hybrid DFT (HSE06) run on Mg2SCl2 in P-3m1 finished: calculated band gap = 5.13 eV
DFT (r2SCAN) run on CsHgTlCl6 in P312, +1% uniaxial strain along [11-20] finished: calculated band gap = 2.52 eV